First-principles data

Compound; Symmetry; Theory; Birefringence at 589 nm (if below the direct band gap); sub-direct-gap refractive index n(589 nm)
Sc2WO6; P42/mnm; r²SCAN with independent particles and HSE06's gap, at 589 nm; 0.088; 2.27